Formula  Space group  Theory  Result
HfAuCuZn  F-43m  DFT-PBEsol  unit cell volume (Z = 4) 252.0 Å³; volume per atom 15.75 Å³
tetragonal Ba2YCu3O6  P4/mmm  DFT-r2SCAN  unit cell volume 176.2 Å³; number of formula units Z 1
TiMo2Al9  Fmmm  DFT-r2SCAN  unit cell volume 722.3 Å³; number of formula units Z 4; volume per atom 15.05 Å³
Rb3(NO2)Br2  P1  r2SCAN+rVV10  cell volume (8 atoms) 239.0 Å³